DFT results

r2SCAN+rVV10 predicts that KNi2Se2 (space group I4/mmm) has a volume of the conventional unit cell of 196.9 Å³ and a number of atoms in the cell of 10.
r2SCAN predicts that dinickel boride (space group I4/mcm) has a volume of the conventional unit cell of 102.4 Å³, a number of atoms in the cell of 12 and a volume per atom of 8.530 Å³.
r2SCAN gives Zr2N2Te (space group Immm) a volume of the conventional unit cell of 196.7 Å³ and a number of atoms in the cell of 10.
MACE-MPA-0 (machine-learned potential) predicts that LiNaH4O2BrI (space group Pm) has a volume of the conventional unit cell (Z = 1) of 167.3 Å³.